{"formula": "Ni2BiBr", "sg": "P-4m2", "xc": "PET-OMat-S (machine-learned potential)", "unit cell volume [Å³]": 87.97, "number of formula units Z": 1, "volume per atom [Å³]": 21.99}
{"formula": "TaBO4", "sg": "I41/a", "xc": "HSE06 hybrid DFT", "unit cell volume (Z = 4) [Å³]": 193.4}
{"formula": "HfVGa", "sg": "P4/nmm", "xc": "DFT (PBEsol)", "unit cell volume (Z = 2) [Å³]": 98.10}
{"formula": "CdInPd3Si", "sg": "R3m", "xc": "DFT (PBEsol)", "volume of the conventional unit cell (hexagonal axes) [Å³]": 293.4, "number of formula units Z": 3}
{"formula": "Pr2Zr2O5S2", "sg": "I4/mmm", "xc": "r2SCAN meta-GGA", "remark": "doubtful: the cell isn't fully relaxed", "unit-cell volume (Z = 2) [Å³]": 386.8}
{"formula": "Ga3B2NP4", "sg": "R3m", "xc": "DFT (PBEsol)", "volume of the unit cell (hexagonal axes) [Å³]": 445.5, "number of formula units Z": 3}
{"formula": "MgCoPtIn", "sg": "P4/mmm", "xc": "r2SCAN meta-GGA", "conventional cell volume (Z = 4) [Å³]": 244.2}
{"formula": "EuIrGe3", "sg": "I4mm", "xc": "r2SCAN meta-GGA", "volume of the conventional unit cell [Å³]": 197.0, "number of atoms in the cell": 10}
{"formula": "Th3IrIn5", "sg": "P-62m", "xc": "r2SCAN meta-GGA", "unit cell volume [Å³]": 230.9, "number of atoms in the cell": 9}
{"formula": "WV3Se8", "sg": "Cm", "xc": "rev-vdW-DF2", "unit-cell volume (Z = 2) [Å³]": 477.2}
{"formula": "HgCdP4", "sg": "C2221", "xc": "r²SCAN+rVV10", "unit-cell volume [Å³]": 528.7, "number of formula units Z": 4}
{"formula": "CrPt6Pb", "sg": "P4/mmm", "xc": "DFT (PBEsol)", "volume of the conventional unit cell (Z = 1) [Å³]": 125.2}
{"formula": "MnCoGa2", "sg": "P4/mmm", "xc": "r2SCAN meta-GGA", "unit cell volume [Å³]": 51.20, "number of atoms in the cell": 4}
{"formula": "B2 ErAu", "xc": "rev-vdW-DF2", "cell volume V [Å³]": 44.18, "number of atoms in the cell": 2}
{"formula": "ZrTi2N3", "sg": "I4/mmm", "xc": "optB86b-vdW", "unit cell volume (Z = 2) [Å³]": 125.5, "volume per atom [Å³]": 10.46}
{"formula": "Pb3ZrTi2O9", "sg": "Cmmm", "xc": "SevenNet-0 (machine-learned potential)", "volume of the conventional unit cell (30 atoms) [Å³]": 402.3}
{"formula": "Er2Ti2O7", "sg": "Fd-3m", "xc": "HSE06 hybrid DFT", "cell volume (88 atoms) [Å³]": 1003}
{"formula": "BaAg2SiS3Se", "sg": "Cm", "xc": "r2SCAN meta-GGA", "unit cell volume [Å³]": 381.9, "number of atoms in the cell": 16}
{"formula": "CuAl6", "sg": "R-3", "xc": "PET-MAD-S 1.6 (machine-learned potential)", "unit cell volume (hexagonal axes) [Å³]": 317.2, "number of atoms in the cell": 21}
{"formula": "CdIrSi3", "sg": "I4mm", "xc": "AM05", "conventional cell volume [Å³]": 161.2, "number of formula units Z": 2}
{"formula": "C3H6KNO5", "sg": "P21/c", "xc": "r²SCAN+rVV10", "conventional cell volume [Å³]": 618.2, "number of atoms in the cell": 64}
{"formula": "In3GaN4", "sg": "P63mc", "xc": "GFN1-xTB (tight binding)", "conventional cell volume [Å³]": 257.2, "number of formula units Z": 2}
{"formula": "CsYO2", "sg": "P63/mmc", "xc": "r2SCAN meta-GGA", "conventional cell volume (Z = 2) [Å³]": 147.7, "volume per atom [Å³]": 18.46}
{"formula": "SrMn2P2", "sg": "I4/mmm", "xc": "r2SCAN meta-GGA", "conventional cell volume [Å³]": 197.6, "number of formula units Z": 2}
{"formula": "SrPt4O8", "sg": "R-3m", "xc": "HSE06 hybrid DFT", "unit cell volume (hexagonal axes) [Å³]": 611.0, "number of formula units Z": 3}
{"formula": "zinc oxide", "sg": "F-43m", "xc": "r²SCAN+D3(BJ)", "conventional cell volume [Å³]": 93.12, "number of formula units Z": 4}
{"formula": "DyBi2O4I", "sg": "P4/mmm", "xc": "r2SCAN meta-GGA", "unit cell volume (8 atoms) [Å³]": 147.8}
{"formula": "Ba2ZrTiO6", "sg": "P4mm", "xc": "DFT-LDA", "conventional cell volume [Å³]": 133.2, "number of atoms in the cell": 10}
{"formula": "KAu4Ga4", "sg": "I422", "xc": "r2SCAN meta-GGA", "conventional cell volume (Z = 2) [Å³]": 383.2, "volume per atom [Å³]": 21.29}
{"formula": "Y4BiTe3", "sg": "P2/c", "xc": "DFT (PBEsol)", "conventional cell volume [Å³]": 458.9, "number of atoms in the cell": 16}
{"formula": "Pt3In", "sg": "I4/mmm", "xc": "DFT (PBEsol)", "volume of the conventional unit cell [Å³]": 128.3, "number of atoms in the cell": 8, "volume per atom [Å³]": 16.04}
{"formula": "LiEuSb", "sg": "Pnma", "xc": "DFT (PBE)", "cell volume V (12 atoms) [Å³]": 310.4}